First-principles data

## Ca2In2O5 [Ima2]
MACE-MPA-0 (machine-learned potential) results
cell volume V (36 atoms): 529.6 Å³
volume per atom: 14.71 Å³

## Hf5W intermetallic [P4/mmm]
PBEsol results
unit cell volume: 122.5 Å³
number of formula units Z: 1

## Cs2ZrO2F2 [I4/mmm]
r2SCAN+rVV10 results
unit cell volume: 265.6 Å³
number of formula units Z: 2

## nickel platinum arsenide NiPt3As8 [R-3]
SevenNet-l3i5 (machine-learned potential) results
unit cell volume (hexagonal axes): 649.9 Å³
number of formula units Z: 3
volume per atom: 18.05 Å³

## Hf4PdAg intermetallic [P4/mmm]
r2SCAN results
volume of the unit cell: 118.6 Å³
number of atoms in the cell: 6

## HfTiZn intermetallic [P4/nmm]
r2SCAN results
unit cell volume: 106.7 Å³
number of formula units Z: 2
volume per atom: 17.79 Å³

## barium calcium sulfide BaCa2S3 [Immm]
r2SCAN results
conventional cell volume: 318.8 Å³
number of atoms in the cell: 12

## K4CdAsP [R3m]
LDA results
cell volume V (hexagonal axes): 720.8 Å³
number of formula units Z: 3